DFT (PBEsol) run on AuZnGe [F-43m] finished: electronic density of states near the Fermi level (within about 0.2 eV) = 0.285 states/eV per atom, Fermi-surface average of vF = 10.64 10⁵ m/s, isotropic shear modulus μ (Hill approximation) = 14.56 GPa, VRH-averaged elastic modulus E = 41.65 GPa, elastic stiffness coefficient c11 = 110.1 GPa, elastic stiffness coefficient c12 = 94.26 GPa
DFT (PBEsol) run on beta-Mo2N, uniaxial [110] strain of +2.4%, laterally clamped finished: electronic density of states near the Fermi level (within about 0.2 eV) = 0.696 states/eV per atom, ΔE vs. the undeformed cell = 10.92 meV atom⁻¹, uniaxial stress (tension positive) = 12.31 GPa
HSE06 hybrid DFT run on RbHfSe3 [C2/m] finished: computed minimum vertical gap between the valence and conduction bands = 0.85 eV, computed energy gap including spin-orbit interaction = 0.77 eV, computed Eg^dir (with SOC) = 0.84 eV
r2SCAN meta-GGA run on AcBO3 [Pnma] finished: formation energy = -3.37 eV/atom
r2SCAN with spin–orbit coupling run on Fe5CoPt4 [Pmmm] finished: Co orbital magnetic moment (spin quantization axis along b) = 0.066 μ_B
r2SCAN meta-GGA run on YTiPd6 [P4/mmm] finished: free-carrier plasma energy without interband screening = 3.69 eV, first (lowest) plasmon energy = 9.21 eV, fraction of incident sunlight absorbed by an opaque specimen = 44 %, T_lum (film thickness 10 nm) = 16 %, hyperbolic spectral bandwidth Δ(ħω) = 0.00 eV, average imaginary part of the interband relative permittivity (800–2500 nm) = 15
r2SCAN+rVV10 run on P4O6S [P2_1/c] finished: effective mass of electrons = 2.10 m0
dielectric-dependent PBE0 run on a-Al0.6Ta0.4O1.9–1L WSe2 interface (remark: a learned potential made the glass; this method failed its lab check) finished: computed gate dielectric bandgap = 6.488 eV
r2SCAN meta-GGA run on Sc3AlO [Cmcm] finished: imaginary part of the interband dielectric function at 3 eV = 8.5, imaginary part of the interband dielectric function at 5 eV = 6.0
r2SCAN meta-GGA run on MgRuAs [P4/nmm] finished: phonon-limited basal-plane resistivity at room temperature = 63.99 micro-ohm cm, ρph(300 K) along c = 231.3 micro-ohm cm, e-ph coupling constant = 1.215, 300 K electron mean free path = 2.057 nm
r2SCAN+rVV10 run on K8CaSe6 [I-42m] finished: hyperbolic spectral bandwidth Δ(ħω) = 1.69 eV, average imaginary part of the interband relative permittivity (800–2500 nm) = 0.27
r2SCAN meta-GGA run on ScAgAu2 [Pmmn] finished: shortest Sc–Au bond length = 2.88 angstrom, shortest Ag–Au bond length = 2.89 angstrom
r2SCAN meta-GGA run on Y2Ni4Ge3P [P4mm] finished: main component Vzz of the EFG tensor at P = 4.30 ×10²¹ V/m², EFG asymmetry parameter η at the P site = 0.00
HSE06 hybrid DFT run on CsAg2CeCl6 [R-3] finished: max. abs. magnetic moment per Ce atom (within atomic spheres) = 0.98 μ_B
r2SCAN with HSE06 band edges run on crystalline WZn on an a-HfO2 substrate (remark: a learned potential made the glass; doubtful) finished: Schottky barrier height for holes = 4.15 eV
r2SCAN with spin–orbit coupling run on tetragonal Mg2TiO4, free carriers (electrons) (remark: The electrons are so heavy that they may hop rather than move in bands, which the calculation assumes) finished: thermopower S with 1e+18 carriers/cm³ at 600 K = -802 μV K⁻¹, thermopower S with 1e+19 carriers/cm³ at 600 K = -603 μV K⁻¹, thermopower S with 1e+20 carriers/cm³ at 600 K = -405 μV K⁻¹, thermopower S with 1e+21 carriers/cm³ at 600 K = -212 μV K⁻¹
HSE06 hybrid DFT run on hexagonal BN, Be–Be complex (Be_B–Be_B) finished: (+/0) defect level above the top of the valence band = 0.02 eV, (+/0) defect level below the bottom of the conduction band = 5.53 eV, (0/-) defect level above the top of the valence band = 0.93 eV, (0/-) defect level below the bottom of the conduction band = 4.63 eV, (-/2-) defect level above the top of the valence band = 2.27 eV, (-/2-) defect level below the bottom of the conduction band = 3.28 eV
r2SCAN+rVV10 with HSE06 band edges run on Pt(001)/X2 oxyorthosilicate-type Y2SiO5(−111) finished: Schottky barrier height for electrons = 3.65 eV
r2SCANh run on NiCrTiS4 [Imma] finished: magnetic moment = 0.29 μB per atom
r2SCAN with HSE06 band edges run on θ-Al2O3 [C2/m], C-for-O substitution (C_O), Wyckoff 4i, at 0.5 0 0.76 in direct coordinates (remark: further charges may be stable) finished: number of unpaired electrons in the +4 charge state = 0.00, number of unpaired electrons in the +3 charge state = 1, number of unpaired electrons in the +1 charge state = 1, number of unpaired electrons in the 0 charge state = 0.00, number of unpaired electrons in the -1 charge state = 1, number of unpaired electrons in the -2 charge state = 0.00
r2SCAN with HSE06's shift run on a-Si0.38Zn0.37B0.25O1.505 (remark: a learned potential made the glass) finished: computed optical band gap (Tauc) = 4.634 eV, n at 633 nm = 1.621
PET-OMat-S (machine-learned potential) run on MgZr3N4 [Pm-3m] finished: bulk modulus = 224 GPa
RPBE run on Cs2Sc5Th3As4Te6 [R-3m], compare: mixture finished: GGA-RPBE energy gap = 0.00 eV
r2SCAN+rVV10 with HSE06 band edges run on LiMg2InSe4 [Pmn2_1], In on the Mg site (In_Mg), at the defect's most favorable μ limit finished: defect formation energy at the valence band maximum (q = +1) = -1.73 eV, defect formation energy at the valence band maximum (q = -1) = 3.82 eV
DFT-LDA run on Ga4NP2As [Pm], neutral Ga-on-P antisite (site 2 of 2), 32-atom cell finished: computed HOMO-LUMO gap = 0.047 eV
r2SCAN meta-GGA run on KBaSb [P63/mmc] finished: minimum optical phonon frequency ω_min at the Γ point (imaginary modes negative) = -32.23 1/cm
r2SCAN meta-GGA run on Ba8Bi10O27 [R-3] finished: formation energy = -1.84 eV/atom
r2SCAN+U run on KV2(P2O7)2 [P-1] finished: μ_0M_s = 0.12 T, P(EF) = 100 %
r2SCAN meta-GGA run on ZrNb3C2N2 [P3m1] finished: mass per unit volume = 7.562 g/cm^3, average distance from each atom to its closest neighbor = 2.242 angstrom, lattice parameter a = 3.049 angstrom, unit-cell edge length c = 11.51 angstrom, average nearest-neighbor distance at the 6-coordinate Zr site = 2.326 angstrom
HSE06 with spin–orbit coupling run on ZnZrNb2O8 [P2], mobile holes (h⁺) finished: thermopower S with 1e+18 carriers/cm³ at 900 K = 827 μV K⁻¹, thermopower S with 1e+19 carriers/cm³ at 900 K = 629 μV K⁻¹, thermopower S with 1e+20 carriers/cm³ at 900 K = 431 μV K⁻¹, thermopower S with 1e+21 carriers/cm³ at 900 K = 234 μV K⁻¹
r2SCAN meta-GGA run on KScF4 [C2/m] finished: K 3p PDOS per atom integrated over occupied states = 6.0, occupied K 3p band centre relative to the VBM = -9.03 eV, Sc 3d PDOS per atom integrated over occupied states = 1.0, occupied Sc 3d band centre relative to the VBM = -1.96 eV, F 2p PDOS per atom integrated over occupied states = 5.6, occupied F 2p band centre relative to the VBM = -1.13 eV
r2SCAN meta-GGA run on LaScIr [Pnma] finished: imaginary part of the interband dielectric function at 3 eV = 13, imaginary part of the interband dielectric function at 5 eV = 10